First-principles data

Compound	Space group	Functional	Result
Pd$_{2}$AgAu$_{3}$	P4/mmm, No. 123	r2SCAN	nearest neighbours (Pd–Au) 2.82 Å; nearest neighbours (Ag–Ag) 2.88 Å
La$_{2}$C$_{2}$Se	C2/c, No. 15	r2SCAN	nearest neighbours (C–C) 1.31 Å; nearest neighbours (La–C) 2.48 Å; nearest neighbours (La–Se) 3.13 Å
Sc$_{8}$CO$_{4}$N$_{3}$	R$\bar{3}$m, No. 166	r2SCAN	nearest neighbours (Sc–C) 2.21 Å; nearest neighbours (Sc–N) 2.21 Å; nearest neighbours (Sc–O) 2.28 Å
Han purple (BaCuSi$_{2}$O$_{6}$)	I4$_{1}$/acd, No. 142	r2SCAN+U	nearest neighbours (Si–O) 1.61 Å; nearest neighbours (Cu–O) 1.93 Å; nearest neighbours (Ba–O) 2.68 Å
alpha-GeLi$_{2}$S$_{4}$Zn	-	r2SCAN	nearest neighbours (Ge–S) 2.21 Å; nearest neighbours (Zn–S) 2.32 Å; nearest neighbours (Li–S) 2.39 Å
BaRhIrSb$_{2}$	I$\bar{4}$m2, No. 119	r2SCAN+rVV10	nearest neighbours (Ir–Sb) 2.60 Å; nearest neighbours (Rh–Sb) 2.60 Å; nearest neighbours (Ba–Sb) 3.55 Å
La$_{2}$Rh$_{3}$IrGe$_{4}$	P$\bar{4}$m2, No. 115	r2SCAN	nearest neighbours (Rh–Ge) 2.49 Å; nearest neighbours (Ir–Ge) 2.51 Å; nearest neighbours (La–Rh) 3.26 Å
CaFeP	P4/nmm	r2SCAN+rVV10	nearest neighbours (Fe–P) 2.46 Å; nearest neighbours (Ca–P) 2.86 Å
Sr$_{2}$CuN	Cmcm, No. 63	r2SCAN	nearest neighbours (Sr–N) 2.57 Å; nearest neighbours (Cu–Cu) 2.75 Å
FrSb	P2$_{1}$2$_{1}$2$_{1}$, No. 19	r2SCAN+rVV10	nearest neighbours (Sb–Sb) 2.86 Å; nearest neighbours (Fr–Sb) 3.85 Å
C17H14ClN3O4S	P-1	r2SCAN+rVV10	nearest neighbours (C–Cl) 1.74 Å; nearest neighbours (C–S) 1.74 Å
huntite-type gadolinium aluminum borate	-	r2SCAN	nearest neighbours (B–O) 1.36 Å; nearest neighbours (Al–O) 1.86 Å; nearest neighbours (Gd–O) 2.34 Å
ZrFe3Si2	C2/m	r2SCAN	nearest neighbours (Fe–Si) 2.24 Å; nearest neighbours (Fe–Fe) 2.42 Å; nearest neighbours (Zr–Si) 2.82 Å
C32H26CoF6N2O6	P-1	r2SCAN+rVV10	nearest neighbours (H–C) 1.08 Å; nearest neighbours (C–O) 1.26 Å; nearest neighbours (C–F) 1.34 Å; nearest neighbours (N–C) 1.34 Å; nearest neighbours (C–C) 1.38 Å; nearest neighbours (Co–O) 2.00 Å
AgFe(SeO$_{4}$)$_{2}$	C2/m, No. 12	r2SCAN+U	nearest neighbours (Se–O) 1.61 Å; nearest neighbours (Fe–O) 1.97 Å; nearest neighbours (Ag–O) 2.40 Å
Rh$_{5}$In$_{2}$As	Pbam, No. 55	r2SCAN	nearest neighbours (Rh–As) 2.46 Å; nearest neighbours (Rh–In) 2.66 Å
Ag$_{3}$TaO$_{4}$	C2/c, No. 15	r2SCAN	nearest neighbours (Ta–O) 1.85 Å; nearest neighbours (Ag–O) 2.15 Å
BiW$_{2}$O$_{2}$Cl$_{8}$	P$\bar{1}$, No. 2	r2SCAN+U+rVV10	nearest neighbours (W–O) 1.85 Å; nearest neighbours (W–Cl) 2.33 Å; nearest neighbours (Bi–Cl) 2.45 Å
Sr3YbRhO6	R-3c	r2SCAN	nearest neighbours (Rh–O) 2.07 Å; nearest neighbours (Yb–O) 2.25 Å; nearest neighbours (Sr–O) 2.51 Å
Li$_{4}$PN$_{3}$	Cc, No. 9	r2SCAN	nearest neighbours (P–N) 1.58 Å; nearest neighbours (Li–N) 1.95 Å
K$_{3}$CuO$_{2}$	P4$_{1}$2$_{1}$2, No. 92	r2SCAN	nearest neighbours (Cu–O) 1.79 Å; nearest neighbours (K–O) 2.62 Å
La$_{2}$NiIr$_{3}$Ga$_{4}$	P$\bar{4}$m2, No. 115	r2SCAN	nearest neighbours (Ir–Ga) 2.46 Å; nearest neighbours (Ni–Ga) 2.46 Å; nearest neighbours (La–Ir) 3.24 Å
C$_{12}$H$_{22}$ClNO$_{4}$	P2$_{1}$, No. 4	r2SCAN+rVV10	nearest neighbours (H–O) 1.00 Å; nearest neighbours (H–N) 1.04 Å; nearest neighbours (C–H) 1.09 Å; nearest neighbours (C–O) 1.21 Å; nearest neighbours (H–Cl) 2.03 Å
Ca2PdGa	R3m	r2SCAN+rVV10	nearest neighbours (Pd–Ga) 2.50 Å; nearest neighbours (Ca–Ga) 3.10 Å; nearest neighbours (Ca–Pd) 3.10 Å
RbCdBrCl$_{2}$	P4/mmm, No. 123	r2SCAN+rVV10	nearest neighbours (Cd–Cl) 2.59 Å; nearest neighbours (Cd–Br) 2.73 Å; nearest neighbours (Rb–Br) 3.66 Å
BaSn$_{3}$S$_{6}$	P2$_{1}$/m, No. 11	r2SCAN+rVV10	nearest neighbours (Sn–S) 2.48 Å; nearest neighbours (Ba–S) 3.12 Å
LaGaPoO$_{6}$	P$\bar{3}$1c, No. 163	r2SCAN	nearest neighbours (Ga–O) 1.99 Å; nearest neighbours (Po–O) 2.04 Å; nearest neighbours (La–O) 2.46 Å
VNi$_{7}$As$_{2}$	I4/mmm, No. 139	r2SCAN	nearest neighbours (Ni–As) 2.35 Å; nearest neighbours (Ni–Ni) 2.49 Å; nearest neighbours (V–Ni) 2.49 Å
Pd8AuTe2	C2/m	r2SCAN	nearest neighbours (Pd–Te) 2.59 Å; nearest neighbours (Pd–Au) 2.77 Å
Sr$_{3}$Au$_{2}$Sn$_{3}$	Cmcm, No. 63	r2SCAN	nearest neighbours (Au–Sn) 2.80 Å; nearest neighbours (Sr–Sn) 3.37 Å; nearest neighbours (Sr–Au) 3.38 Å
Na$_{2}$CdMnCl$_{6}$	R3, No. 146	r2SCAN+U	nearest neighbours (Mn–Cl) 2.52 Å; nearest neighbours (Cd–Cl) 2.60 Å; nearest neighbours (Na–Cl) 2.73 Å
NiAu$_{6}$Zn$_{5}$	Immm, No. 71	r2SCAN	nearest neighbours (Au–Zn) 2.68 Å; nearest neighbours (Ni–Au) 2.69 Å